Computed values

1. RaSrLuTaO6 (R3, rhombohedral): DFT-r2SCAN cell volume V (hexagonal axes, 30 atoms) 437.1 Å³
2. GaBiS2 (R-3m, rhombohedral): DFT-PBEsol cell volume V (hexagonal axes, 12 atoms) 270.1 Å³
3. SOI2 (P2_1/m, monoclinic): PBEsol+D3 cell volume V (Z = 2) 216.0 Å³
4. AlB5N3P3 (Amm2): PET-OMat-S+D3(BJ) (machine-learned potential) cell volume V (Z = 2) 301.0 Å³
5. MgSe (P4/nmm, tetragonal): vdW-DF-C09 (remark: doubtful: it relaxed to a cell whose proportions differ from the given one's by over 8%) cell volume V (Z = 2) 90.40 Å³
6. MgBa2TeO6 (Fm-3m, cubic): DFT-PBE cell volume V (40 atoms) 553.4 Å³, volume per atom 13.83 Å³
7. TaMo2O6 (P4_2/mnm, tetragonal): DFT-HSE06 cell volume V 208.8 Å³, number of atoms in the cell 18, volume per atom 11.60 Å³
8. Ca2Sn3O8 (C2/m): DFT (LDA) cell volume V 350.3 Å³, number of formula units Z 2, volume per atom 13.47 Å³
9. K4SiCN4 (C2/m, monoclinic): DFT-PBEsol cell volume V (Z = 2) 391.8 Å³
10. HoPt2 (Fd-3m): rVV10 cell volume V (Z = 8) 464.6 Å³
11. CsK2MnH6 (I4/mmm, tetragonal): DFT-r2SCAN cell volume V 317.4 Å³, number of formula units Z 2
12. Li5Cu (Amm2): HISS (remark: doubtful: it relaxed to a cell whose proportions differ from the given one's by over 8%) cell volume V (Z = 2) 212.0 Å³
13. Re3Ir (P6_3/mmc, hexagonal): DFT-r2SCAN cell volume V 116.0 Å³, number of formula units Z 2
14. PbBi2Te4 (I-4m2, tetragonal): PW91 cell volume V 521.4 Å³, number of formula units Z 2
15. ZrAs (R3m, rhombohedral): DFT (LDA) cell volume V (hexagonal axes, Z = 6) 232.7 Å³
16. PtAu3H (P3m1, trigonal): DFT-r2SCAN cell volume V (5 atoms) 73.25 Å³
17. PbPt2S3 (P41212): DFT-r2SCAN cell volume V (Z = 4) 561.8 Å³, volume per atom 23.41 Å³
18. Li2CdGe (P-6m2): SCAN cell volume V (4 atoms) 73.77 Å³, volume per atom 18.44 Å³
19. Al6P5Sb (Pmm2, orthorhombic): DFT-PBE cell volume V 266.2 Å³, number of atoms in the cell 12
20. InGe3Te (P-3m1, trigonal): r2SCAN+rVV10 cell volume V 275.8 Å³, number of formula units Z 2
21. Sc2In2GaN5 (Immm, orthorhombic): DFT-HSE06 cell volume V 228.7 Å³, number of atoms in the cell 20
22. ordered Sn0.125Si0.375Ge0.5 (P-43m, cubic): DFT-r2SCAN cell volume V (8 atoms) 184.6 Å³
23. CaMg3Ti4O12 (Pm, monoclinic): BEEF-vdW cell volume V (Z = 1) 212.9 Å³, volume per atom 10.64 Å³
24. La2PN (P4/mmm): DFT-r2SCAN cell volume V 94.39 Å³, number of formula units Z 1
25. NaHCl2 (R-3m, rhombohedral): r2SCAN+rVV10 cell volume V (hexagonal axes, Z = 3) 265.6 Å³, volume per atom 22.13 Å³
26. IrGaSn (F-43m, cubic): DFT-r2SCAN cell volume V 231.0 Å³, number of atoms in the cell 12
27. In3Ga2N5 (C2/m, monoclinic): DFT-PBEsol cell volume V 227.6 Å³, number of formula units Z 2
28. Na4IrO4 (I4/m, tetragonal): DFT-PBE cell volume V (18 atoms) 251.1 Å³
29. LiYF4 (I41/a): PBE+D3 cell volume V 289.2 Å³, number of formula units Z 4
30. FeNi9Cu2 (P4/mmm, tetragonal): EAM (force field) cell volume V (12 atoms) 133.4 Å³
31. YCo3Si (P4/nmm, tetragonal): DFT-r2SCAN cell volume V 1192 Å³, number of atoms in the cell 80
32. Cs2TaNbO6 (C2/m, monoclinic): DFT-r2SCAN cell volume V 711.6 Å³, number of atoms in the cell 40